Simulation summary

CdSiF6 (R-3, #148) / HSE06 / cell volume V (hexagonal axes) 318.9 Å³ / number of formula units Z 3
LaPd (Cmcm) / r2SCAN+rVV10 / unit cell volume 201.3 Å³ / number of formula units Z 4
K2TeI4 (I4/mmm) / PET-MAD-S 1.6 (machine-learned potential) / unit-cell volume (14 atoms) 623.4 Å³
In8SbP7 (P3m1, #156) / r2SCAN+rVV10 / conventional cell volume (16 atoms) 424.0 Å³ / volume per atom 26.50 Å³